DFT results

Within r2SCAN, Hf₂MoC₃ (P-3m1) is found to have a CIELAB lightness L* of 73, a CIELAB red-green coordinate a* of -2, a colour coordinate b* of 5 and a CIE 1976 a,b chroma of 5.
MnAl₃ (P4₂/mnm) ((001) in-plane biaxial strain of -0.8%) was studied in PBEsol+SOC, where its density of states N(E) averaged over approximately E_F ± 0.4 eV equals 0.403 states/eV per atom, its largest on-site spin moment equals 0.941 μB and its maximum absolute site-resolved orbital moment m_orb equals 0.012 μB.
Within r2SCAN with HSE06's shift, a-(HfO₂)₀.₇₄₂(Al₂O₃)₀.₀₉(ZrO₂)₀.₁₃₅(Lu₂O₃)₀.₀₃₄ (remark: a learned potential made the glass) is found to have a calculated optical band gap (Tauc) of 5.492 eV and a refractive index (633 nm) of 2.052.
Y₃Ni₆Ge₂ (Im-3m) was studied in r2SCAN, where its formation energy equals -0.56 eV/atom.